Calculated properties

Within PET-OMat-S (machine-learned potential), C₃Fe₁₇Sc₂ (R3̄m, No. 166) is found to have a unit cell volume (hexagonal axes) of 778.1 Å³ and a number of atoms in the cell of 66.

H₆LiNa₂Rh (P3̄m1, No. 164) was studied in OFR2, where its unit cell volume (10 atoms) equals 112.8 Å³.

Within r²SCAN+rVV10, Tm3Ni2Hg2 (Cmmm) is found to have a unit cell volume of 281.3 Å³ and a number of atoms in the cell of 14.

Al₂Ir₂Mg (Pmmn, No. 59) was studied in PET-MAD-S 1.6 (machine-learned potential), where its unit cell volume equals 162.4 Å³, its number of atoms in the cell equals 10 and its volume per atom equals 16.24 Å³.

Within SCAN, AsGaInP (Pmn2₁, No. 31) is found to have a unit cell volume of 192.3 Å³, a number of atoms in the cell of 8 and a volume per atom of 24.03 Å³.

CeCsF₂Se (Cmcm, No. 63) was studied in r²SCAN+rVV10, where its unit cell volume equals 526.8 Å³ and its number of formula units Z equals 4.

Within r2SCAN, PbTe₂Tl₂ (R3̄m, No. 166) is found to have a unit cell volume (hexagonal axes, 15 atoms) of 544.5 Å³.

AgAlS₄Zn₂ (I4̄2m, No. 121) was studied in r2SCAN, where its unit cell volume (Z = 2) equals 325.6 Å³ and its volume per atom equals 20.35 Å³.

Within r2SCAN, Ti2RuSi (F-43m) is found to have a unit cell volume (Z = 4) of 228.2 Å³ and a volume per atom of 14.26 Å³.

AgAu₄Pd (F4̄3m, No. 216) was studied in r2SCAN, where its unit cell volume (24 atoms) equals 444.6 Å³.

Within PET-OMAD-S+D3(BJ) (machine-learned potential), Ga4Al2Sb3As3 (Cm) is found to have a unit cell volume (24 atoms) of 598.7 Å³ and a volume per atom of 24.95 Å³.

Within PBEsol, In6GaSn2 (C2/m) is found to have a unit cell volume (18 atoms) of 449.2 Å³.